Computed values

compound  symmetry  functional  result
WRu2Al  Fm-3m  MACE-MPA-0 (machine-learned potential)  unit-cell volume (16 atoms) 227.8 Å³
ZnGaAlO4  R3m, no. 160  PBE  unit-cell volume (hexagonal axes) 224.7 Å³; number of atoms in the cell 21; volume per atom 10.70 Å³
GaInNa2Te4  I-4, no. 82  WC  unit cell volume 570.7 Å³; number of formula units Z 2; volume per atom 35.67 Å³
Co3V2Ti3  Immm, no. 71  MACE-MPA-0 (machine-learned potential)  volume of the conventional unit cell 213.1 Å³; number of formula units Z 2
Pb4TeSe3  Pm-3m, no. 221  PBE  volume of the conventional unit cell 252.3 Å³; number of formula units Z 1
BiCu2AgSe4  I-42m, no. 121  LDA  cell volume V (Z = 2) 381.4 Å³; volume per atom 23.84 Å³
Al3Ru2La3  C2/m, no. 12  r2SCAN+D3(BJ)  unit-cell volume (16 atoms) 374.6 Å³
BaCuBi  P63/mmc  r2SCAN+rVV10  volume of the unit cell 181.5 Å³; number of atoms in the cell 6